First-principles data

| compound | theory | result |
|---|---|---|
| GeS on InSe | HSE06 with r2SCAN's spin-orbit shift | computed bandgap of InSe 2.388 eV; computed bandgap of GeS 2.380 eV |
| PtS2 on HfS2 | HSE06 with r2SCAN's spin-orbit shift | computed bandgap of HfS₂ 2.01 eV; computed bandgap of PtS₂ 2.62 eV |